DFT results

HSE06 run on orthorhombic TaNbNi in Cmmm finished: volume of the unit cell (12 atoms) = 183.6 Å³, volume per atom = 15.30 Å³
r2SCAN run on tetragonal SrCdSi₂P₄ in I-4 finished: unit cell volume (16 atoms) = 353.0 Å³, volume per atom = 22.06 Å³
MACE-MPA-0+D3(BJ) (machine-learned potential) run on monoclinic GeP in C2/m finished: volume of the conventional unit cell = 497.5 Å³, number of atoms in the cell = 24
r2SCAN run on orthorhombic NbGa₃B₂ in Amm2 finished: unit cell volume = 2281 Å³, number of atoms in the cell = 156
r²SCAN+rVV10 run on trigonal Sb₂Se in P-3m1 finished: conventional cell volume = 261.6 Å³, number of formula units Z = 3, volume per atom = 29.07 Å³
PET-MAD-S 1.6 (machine-learned potential) run on triclinic PdPt₇GeSi₇ in P1 finished: cell volume (16 atoms) = 244.1 Å³
SOGGA run on cubic PtIn₂ in Fm-3m finished: volume of the conventional unit cell (Z = 4) = 256.1 Å³
HSE06 run on orthorhombic Sr₃PbS₄ in Pmmm finished: unit cell volume = 217.9 Å³, number of atoms in the cell = 8
PET-OMAD-S (machine-learned potential) run on orthorhombic CdSbSnBr in Pmmn finished: unit cell volume (8 atoms) = 218.1 Å³
PBEsol run on hexagonal Ti₂As in P-62m finished: conventional cell volume = 140.1 Å³, number of formula units Z = 3
TM run on hexagonal TiTaInC in P6₃mc finished: unit cell volume (Z = 2) = 119.7 Å³
LDA run on ZnTe finished: unit cell volume (Z = 4) = 215.6 Å³, volume per atom = 26.95 Å³
r2SCAN run on orthorhombic Er₃ZnN in Pnma finished: unit-cell volume = 403.8 Å³, number of atoms in the cell = 20, volume per atom = 20.19 Å³
r2SCAN run on monoclinic ordered Zr₀.₅Ti₀.₅WC₂ in C2/m finished: unit cell volume = 174.8 Å³, number of atoms in the cell = 16
r2SCAN run on tetragonal La₃MnN₅ in I4/mcm finished: volume of the conventional unit cell (36 atoms) = 528.1 Å³
vdW-DF-cx run on tetragonal Ba₂Zn in I4/mmm finished: unit cell volume (6 atoms) = 241.1 Å³
r2SCAN run on hexagonal Mg₁₅Ga in P-6m2 finished: cell volume V = 352.0 Å³, number of formula units Z = 1, volume per atom = 22.00 Å³
HSE06 run on rhombohedral Ba₂AsI in R-3m finished: conventional cell volume (hexagonal axes) = 507.0 Å³, number of atoms in the cell = 12
r2SCAN run on cubic Ti₄Fe₅Co₇ in P-43m finished: cell volume V (Z = 1) = 197.4 Å³
r2SCAN run on monoclinic ordered Ga₀.₁₂₅Al₀.₈₇₅N in Cm finished: volume of the unit cell = 337.0 Å³, number of atoms in the cell = 32
PBEsol run on cubic MgZnGa in F-43m finished: unit-cell volume (12 atoms) = 223.9 Å³
MS0 run on rhombohedral TlFeCl₆ in R-3 finished: cell volume (hexagonal axes) = 582.5 Å³, number of atoms in the cell = 24
PBE run on rhombohedral ordered Cs₀.₅Na₀.₅Cl in R-3m finished: cell volume V (hexagonal axes, 12 atoms) = 390.5 Å³
r²SCAN+D3(BJ) run on triclinic C₈H₁₂O₄ in P-1 finished: volume of the unit cell = 189.9 Å³, number of formula units Z = 1